Computed values

## In4AsSe3 (space group I4/mmm)
r2SCAN+rVV10 results
In–As nearest-neighbor distance: 2.82 Å
In–Se nearest-neighbor distance: 2.88 Å

## ZnSnWO6 (space group P-31c)
r²SCAN results
W–O nearest-neighbor distance: 1.92 Å
Sn–O nearest-neighbor distance: 2.07 Å
Zn–O nearest-neighbor distance: 2.09 Å

## InSnY2 (space group P4/mmm, #123)
r²SCAN results
Y–In nearest-neighbor distance: 3.30 Å
Y–Sn nearest-neighbor distance: 3.30 Å

## S2SeSnY4 (space group P2/m, #10)
r²SCAN results
Y–S nearest-neighbor distance: 2.81 Å
Y–Se nearest-neighbor distance: 2.94 Å
Y–Sn nearest-neighbor distance: 2.96 Å

## Cr3S6Tl2 (space group C2/m, #12)
r²SCAN results
Cr–S nearest-neighbor distance: 2.39 Å
Tl–S nearest-neighbor distance: 3.08 Å

## La3Ni4 (space group Immm, #71)
r²SCAN results
Ni–Ni nearest-neighbor distance: 2.36 Å
La–Ni nearest-neighbor distance: 2.86 Å

## Ti2ZnGe3 (space group Amm2)
r²SCAN results
Zn–Ge nearest-neighbor distance: 2.60 Å
Ti–Ge nearest-neighbor distance: 2.62 Å

## Al2PtSc8 (space group Immm, #71)
r²SCAN results
Sc–Pt nearest-neighbor distance: 2.65 Å
Sc–Al nearest-neighbor distance: 2.99 Å
Sc–Sc nearest-neighbor distance: 3.05 Å

## Ga2InSr8 (space group Imm2, #44)
r²SCAN results
Sr–Ga nearest-neighbor distance: 3.28 Å
Sr–In nearest-neighbor distance: 3.31 Å

## ordered Cs0.5Li0.5InI4 (space group P-3, #147)
r2SCAN+rVV10 results
In–I nearest-neighbor distance: 2.73 Å
Li–I nearest-neighbor distance: 2.96 Å
Cs–I nearest-neighbor distance: 4.22 Å

## MgPt2 (space group Cmcm, #63)
r²SCAN results
Mg–Pt nearest-neighbor distance: 2.69 Å
Pt–Pt nearest-neighbor distance: 2.78 Å

## Mg2Ni3Sn (space group P63/mmc)
r²SCAN results
Ni–Ni nearest-neighbor distance: 2.37 Å
Ni–Sn nearest-neighbor distance: 2.53 Å
Mg–Mg nearest-neighbor distance: 2.86 Å

## CeO6PtRa2 (space group Fm-3m, #225)
r²SCAN results
Pt–O nearest-neighbor distance: 2.03 Å
Ce–O nearest-neighbor distance: 2.23 Å
Ra–O nearest-neighbor distance: 3.01 Å

## La2Ru2Zn3 (space group C2/m, #12)
r²SCAN results
Ru–Zn nearest-neighbor distance: 2.53 Å
La–Ru nearest-neighbor distance: 2.65 Å
Zn–Zn nearest-neighbor distance: 2.65 Å

## FeLaSi2 (space group Pnma, #62)
r²SCAN results
Fe–Si nearest-neighbor distance: 2.36 Å
La–Si nearest-neighbor distance: 3.09 Å

## Cu2Cd3Br8 (space group C2/m)
r2SCAN+rVV10 results
Cu–Br nearest-neighbor distance: 2.37 Å
Cd–Br nearest-neighbor distance: 2.77 Å

## Al3Mo (space group C2/m, #12)
r²SCAN results
Mo–Al nearest-neighbor distance: 2.56 Å
Al–Al nearest-neighbor distance: 2.64 Å

## Ir2Pt (space group P-3m1, #164)
r²SCAN results
Ir–Ir nearest-neighbor distance: 2.66 Å
Pt–Pt nearest-neighbor distance: 2.74 Å

## Ti5Sn3O (space group P63/mcm)
r²SCAN results
Ti–O nearest-neighbor distance: 2.22 Å
Ti–Ti nearest-neighbor distance: 2.70 Å
Ti–Sn nearest-neighbor distance: 2.78 Å

## BiNi2Sn (space group Pmmn, #59)
r²SCAN results
Ni–Ni nearest-neighbor distance: 2.50 Å
Ni–Sn nearest-neighbor distance: 2.59 Å
Ni–Bi nearest-neighbor distance: 2.68 Å

## Cu2MgZr2 (space group P4/mbm, #127)
r²SCAN results
Cu–Cu nearest-neighbor distance: 2.56 Å
Zr–Cu nearest-neighbor distance: 2.71 Å
Mg–Cu nearest-neighbor distance: 2.91 Å

## CaBr2·H2O (space group Pnma, #62)
r2SCAN+rVV10 results
O–H nearest-neighbor distance: 0.97 Å
Ca–O nearest-neighbor distance: 2.49 Å
H–Br nearest-neighbor distance: 2.60 Å

## Pa2F9 (space group I-43m)
r²SCAN results
Pa–F nearest-neighbor distance: 2.19 Å

## Pd14AgGe (space group Amm2)
r²SCAN results
Pd–Ge nearest-neighbor distance: 2.71 Å
Pd–Ag nearest-neighbor distance: 2.74 Å
Pd–Pd nearest-neighbor distance: 2.74 Å